Simulation summary

LaZnSi (Pmmm, #47) was studied in r2SCAN, where its unit cell volume equals 134.7 Å³, its number of formula units Z equals 2 and its volume per atom equals 22.46 Å³.